First-principles data

| Compound | Symmetry | Method | Remark | Result |
|---|---|---|---|---|
| BaAg₂IrF₈ | P2/m | r2SCAN | - | unit-cell volume 187.9 Å³; number of formula units Z 1 |
| CoNi₅Si₆ | Pmm2 | mBEEF | - | unit cell volume 132.9 Å³; number of formula units Z 1 |
| ordered FeCo₂In₀.₇₅Ga₀.₂₅ | Pm3̄m | r2SCAN | - | unit cell volume (16 atoms) 203.2 Å³ |
| Sc₄Ge₂N | I4/mmm | r2SCAN | - | cell volume (14 atoms) 257.1 Å³; volume per atom 18.36 Å³ |
| SiO₂ | Pnma | PBEsol | - | unit-cell volume 101.7 Å³; number of formula units Z 4 |
| BaAg₂GeTe₄ | I222 | r²SCAN+rVV10 | - | unit cell volume (16 atoms) 511.4 Å³; volume per atom 31.96 Å³ |
| NpPt₂ | Fd3̄m | PET-OMat-S (machine-learned potential) | - | conventional cell volume (Z = 8) 455.1 Å³ |
| Cu₂NiO₄ | C2/c | r²SCAN+U | - | unit-cell volume 271.6 Å³; number of formula units Z 4 |
| U2Ge3Si3 | Pmmm | r2SCAN | - | unit cell volume 140.8 Å³; number of formula units Z 1 |
| HP1-SiS₂ | P2₁/c | r²SCAN+D3(BJ) | - | volume of the unit cell 273.8 Å³; number of formula units Z 4; volume per atom 22.81 Å³ |
| Ti₂RuAl₃ | P3m1 | PBEsol | - | unit cell volume (6 atoms) 93.92 Å³ |
| FeCu₇ | Fm3̄m | PBEsol | not the ground state | unit-cell volume (Z = 4) 364.0 Å³; volume per atom 11.37 Å³ |
| Sr₂(BH₄)₃Br | Cmcm | r2SCAN | - | unit-cell volume 898.6 Å³; number of formula units Z 4 |
| TlBa4InTa2O12 | I41/a | r2SCAN | - | unit cell volume (80 atoms) 1173 Å³; volume per atom 14.66 Å³ |
| Sn₂PbGe₃Te₆ | P1 | HSE06 | - | cell volume (12 atoms) 369.9 Å³; volume per atom 30.82 Å³ |
| Ba₂S₃ | I4₁md | PET-MAD-S 1.6+D3(BJ) (machine-learned potential) | - | volume of the conventional unit cell 573.6 Å³; number of formula units Z 4; volume per atom 28.68 Å³ |
| MgCu₃S₄ | P4mm | rev-vdW-DF2 | - | unit cell volume (Z = 1) 145.2 Å³ |
| body-centered cubic Rb | - | RPBE | - | volume of the conventional unit cell 201.4 Å³; number of atoms in the cell 2 |
| CsK2Cr3Te6 | C2/m | MACE-MPA-0 (machine-learned potential) | - | unit cell volume (Z = 2) 755.7 Å³ |
| Sr₄BiSe₂I | I4/mmm | HSEsol | - | cell volume (Z = 2) 547.0 Å³ |
| cotunnite-type CaH₂ | Pnma | HSE06 | - | unit cell volume (Z = 4) 142.1 Å³ |
| YSc₅N₆ | C2/m | PBE | - | unit-cell volume (24 atoms) 290.0 Å³ |
| Y4SnPTe2 | Imma | BEEF-vdW | - | cell volume V (32 atoms) 907.1 Å³ |
| Pd2AuAgSn4 | P-3m1 | HSE06 | - | cell volume (Z = 1) 171.2 Å³ |
| Mg10GdY | C2/m | HSE06 | - | unit cell volume 594.2 Å³; number of atoms in the cell 24 |
| ScAlSi | F4̄3m | r2SCAN | - | cell volume (12 atoms) 225.0 Å³; volume per atom 18.75 Å³ |
| W10O29 | P2/m | optB88-vdW | - | unit cell volume (78 atoms) 1097 Å³ |
| Mg₃Si₂GeP₆ | P31m | r2SCAN | - | unit cell volume 259.8 Å³; number of formula units Z 1 |
| N₂S₃O₅ | P2₁/c | r²SCAN+rVV10 | - | conventional cell volume 556.4 Å³; number of formula units Z 4 |
| Mg4GeS5 | I4 | PET-OMAD-S (machine-learned potential) | - | volume of the unit cell (Z = 2) 356.1 Å³ |
| Zn5Se4Te | R3m | r2SCAN | - | unit cell volume (hexagonal axes) 716.0 Å³; number of atoms in the cell 30 |
| FrNa₂TaO₄ | I4̄2m | HISS | - | conventional cell volume (Z = 2) 295.9 Å³ |